Simulation summary

At the DFT-r2SCAN level, DyZn5 in P6/mmm shows a superconducting transition temperature for μ* = 0.10 without 4f moments of 0.69 K and a superconducting transition temperature for μ* = 0.16 without 4f moments of 0.12 K.